Q: What does DFT (r2SCAN) give for monoclinic AsO6ScZn2 in C2/c, #15?
A: The E_above_hull is 70 meV atom⁻¹, the cohesive energy Ec is 4.76 eV/atom and the mass density is 5.22 g/cc.